Calculated properties

We ran r²SCAN+rVV10 on Al₇Si₁₆AsO₄₈ [P1, No. 1] and found that its net moment per formula unit is 0.00 μB.

When MnPtCoGe [F-43m] is calculated with DFT-PBEsol, the magnetic moment is 5.35 μB per formula unit.